Simulation summary

monoclinic KZnSbS₃ (space group P2₁/m) by r2SCAN+rVV10 -> electron band mass 0.75 m_0
rhombohedral CaSnSe₂ (space group R-3m) by LDA -> electron band mass 0.19 m_0
monoclinic W₄SeS₃Te₄ (space group Cm) by rVV10 (remark: doubtful) -> electron band mass 0.58 m_0
monoclinic CuAlTeS (space group Cc) by r2SCAN+rVV10 -> electron band mass 0.46 m_0
orthorhombic PuTaN₃ (space group Pnma) by r2SCAN -> electron band mass 2.10 m_0
LiSm2IrO6 (space group P21/c) by r2SCAN -> electron band mass 5.20 m_0
WCl4 (space group P-1) by r2SCAN+U+rVV10 -> electron band mass 4.00 m_0
orthorhombic zirconium orthogermanate (ZrGeO₄) (space group Cmmm) by LDA -> electron band mass 0.36 m_0